Calculations on tetragonal NbGeAs (space group P4/nmm) with HSE06 hybrid DFT yield a volume of the conventional unit cell (Z = 2) of 100.3 Å³.

Calculations on hexagonal ZnRbP (space group P-6m2) with PET-MAD-S 1.6 (machine-learned potential) yield a volume of the conventional unit cell of 77.60 Å³, a number of atoms in the cell of 3 and a volume per atom of 25.87 Å³.

Calculations on trigonal AlScN2 (space group P3m1) with r2SCAN meta-GGA yield a volume of the conventional unit cell of 49.58 Å³ and a number of formula units Z of 1.

With r2SCAN meta-GGA, we obtain for CaBeSi (space group P4/nmm) a volume of the conventional unit cell of 109.0 Å³ and a number of formula units Z of 2.